With r2SCAN, we obtain for Ag₄AuPd (space group C2/m) a shear modulus μ of 34.8 GPa, a Young's modulus of elasticity of 95.4 GPa, a Poisson's ratio of 0.37, a volumetric mass density of 12.1 g/cm^3, a bulk modulus under hydrostatic loading of 123 GPa and a universal anisotropy index A^U of 1.2.

Calculations on Cu₃LaNi₄O₁₂ (space group Im3̄) with r2SCAN+U yield an average QTAIM charge of La of 2.16 e, an average QTAIM charge of Cu of 1.32 e, an average QTAIM charge of Ni of 1.47 e and an average QTAIM charge of O of -1.00 e.

Calculations on As₅Hg₄P₃ (space group P1) with AM05 yield a calculated E_g of 0.64 eV.

With r2SCAN+rVV10, for the best-conducting or the mean polarisation, we obtain for La2MgS3 (space group P-3m1) an energy ħω_pl of the lowest plasma resonance (highest-conductivity or mean polarisation) of 2.12 eV.